FrRaNbSe4 [P21/m, monoclinic] was studied in r2SCAN+rVV10, where its average Bader volume of Fr equals 44.0 Å³, its average Bader volume of Ra equals 32.0 Å³, its average Bader volume of Nb equals 15.6 Å³ and its average Bader volume of Se equals 40.4 Å³.

Within DFT-r2SCAN, Ca4Au3Al [Pmm2] is found to have an average Bader volume of Ca of 15.4 Å³, an average Bader volume of Au of 38.3 Å³ and an average Bader volume of Al of 30.6 Å³.

Within DFT-r2SCAN, Zr2Au3Al2 [C2/m] is found to have an average Bader volume of Zr of 15.8 Å³, an average Bader volume of Au of 25.2 Å³ and an average Bader volume of Al of 9.9 Å³.

Within DFT-r2SCAN, pyrite-type SnO2 [Pa-3, cubic] is found to have an average Bader volume of Sn of 9.9 Å³ and an average Bader volume of O of 11.7 Å³.

HfCrZn4 [F-43m, cubic] was studied in DFT-r2SCAN, where its average Bader volume of Hf equals 15.6 Å³, its average Bader volume of Cr equals 14.8 Å³ and its average Bader volume of Zn equals 14.8 Å³.

Ba2Cu6GaSi [R-3m] was studied in DFT-r2SCAN, where its average Bader volume of Ba equals 26.5 Å³, its average Bader volume of Cu equals 17.0 Å³, its average Bader volume of Ga equals 21.3 Å³ and its average Bader volume of Si equals 17.5 Å³.

LaPt3As [P4/nmm, tetragonal] was studied in DFT-r2SCAN, where its average Bader volume of La equals 19.9 Å³, its average Bader volume of Pt equals 20.4 Å³ and its average Bader volume of As equals 15.6 Å³.

Rb2TeSe [Pnma, orthorhombic] was studied in r2SCAN+rVV10, where its average Bader volume of Rb equals 29.7 Å³, its average Bader volume of Te equals 51.1 Å³ and its average Bader volume of Se equals 38.6 Å³.

Within r2SCAN+rVV10, Tl2ZnSnBr6 [R-3, rhombohedral] is found to have an average Bader volume of Tl of 33.6 Å³, an average Bader volume of Zn of 11.5 Å³, an average Bader volume of Sn of 22.5 Å³ and an average Bader volume of Br of 35.3 Å³.

Within r2SCAN+rVV10, LiGaBr4 [P21/c, monoclinic] is found to have an average Bader volume of Li of 4.0 Å³, an average Bader volume of Ga of 12.6 Å³ and an average Bader volume of Br of 37.7 Å³.

Yb3Pd4 [R-3, rhombohedral] was studied in DFT-r2SCAN, where its average Bader volume of Yb equals 15.3 Å³ and its average Bader volume of Pd equals 23.6 Å³.

Pt2BiTe [P-6m2, hexagonal] was studied in DFT-r2SCAN, where its average Bader volume of Pt equals 21.4 Å³, its average Bader volume of Bi equals 22.5 Å³ and its average Bader volume of Te equals 24.6 Å³.

Within DFT-r2SCAN, CrMnCo4 [C2/m, monoclinic] is found to have an average Bader volume of Cr of 10.5 Å³, an average Bader volume of Mn of 11.0 Å³ and an average Bader volume of Co of 12.1 Å³.

K2Fe(SeO4)2·2H2O [P-1] was studied in r2SCAN+U, where its average Bader volume of K equals 19.6 Å³, its average Bader volume of Fe equals 9.7 Å³, its average Bader volume of H equals 1.9 Å³, its average Bader volume of Se equals 8.4 Å³ and its average Bader volume of O equals 16.7 Å³.

Within r2SCAN+rVV10, Cs3AcO3 [Imma, orthorhombic] is found to have an average Bader volume of Cs of 36.3 Å³, an average Bader volume of Ac of 25.6 Å³ and an average Bader volume of O of 18.3 Å³.

RbCuThSe3 [Cmcm, orthorhombic] was studied in r2SCAN+rVV10, where its average Bader volume of Rb equals 27.7 Å³, its average Bader volume of Cu equals 15.2 Å³, its average Bader volume of Th equals 21.4 Å³ and its average Bader volume of Se equals 35.4 Å³.

Ti4Mo3Ga [Pmmm, orthorhombic] was studied in DFT-r2SCAN, where its average Bader volume of Ti equals 10.6 Å³, its average Bader volume of Mo equals 21.2 Å³ and its average Bader volume of Ga equals 19.7 Å³.

LaHg3 [P63/mmc, hexagonal] was studied in DFT-r2SCAN, where its average Bader volume of La equals 22.8 Å³ and its average Bader volume of Hg equals 27.0 Å³.

Within DFT-r2SCAN, Ba2PtTiO6 [Fm-3m, cubic] is found to have an average Bader volume of Ba of 20.3 Å³, an average Bader volume of Pt of 12.0 Å³, an average Bader volume of Ti of 7.0 Å³ and an average Bader volume of O of 11.5 Å³.

Within r2SCAN+U, Ta2MoO6 [P42/mnm, tetragonal] is found to have an average Bader volume of Ta of 9.1 Å³, an average Bader volume of Mo of 13.6 Å³ and an average Bader volume of O of 12.6 Å³.

Within DFT-r2SCAN, Ba2Sr3Ca9 [Immm] is found to have an average Bader volume of Ba of 45.2 Å³, an average Bader volume of Sr of 39.5 Å³ and an average Bader volume of Ca of 55.7 Å³.

Hf3Cu2Al7 [R-3m, rhombohedral] was studied in DFT-r2SCAN, where its average Bader volume of Hf equals 17.2 Å³, its average Bader volume of Cu equals 23.3 Å³ and its average Bader volume of Al equals 13.5 Å³.

Within r2SCAN+rVV10, RbHgSnTe3 [Cmcm, orthorhombic] is found to have an average Bader volume of Rb of 28.9 Å³, an average Bader volume of Hg of 26.3 Å³, an average Bader volume of Sn of 23.1 Å³ and an average Bader volume of Te of 42.6 Å³.

Within DFT-r2SCAN, NaBrF2 [P63/mmc, hexagonal] is found to have an average Bader volume of Na of 9.0 Å³, an average Bader volume of Br of 30.3 Å³ and an average Bader volume of F of 16.4 Å³.